Calculated properties

compound & space group & system & functional & result \\
\hline
Be & P6$_3$/mmc & at 5 GPa & DFT (r2SCAN) & density of states within about 0.2 eV of the Fermi level 0.054 states/eV per atom; Drude plasma energy (mean over directions) 5.963 eV; Drude plasma energy (in the basal plane) 6.407 eV; Drude plasma energy (along c) 4.955 eV; resistivity times mean free path, ρλ (mean over directions) 18.89 10⁻¹⁶ Ω m²; resistivity times mean free path, ρλ (in the basal plane) 16.73 10⁻¹⁶ Ω m² \\
NiCu3 & P-6m2 & - & DFT-PBE & density of states within about 0.2 eV of the Fermi level 0.535 states/eV per atom; mean Fermi velocity 5.302 10⁵ m/s \\